First-principles data

When triclinic TiCa4N4 (P-1) is calculated with r2SCAN with HSE06 band edges, the n-type doping limit below the CBM is -0.80 eV.
When orthorhombic LaYO3 (Pnma) is calculated with r2SCAN with HSE06 band edges, the n-type doping limit below the CBM is 0.98 eV.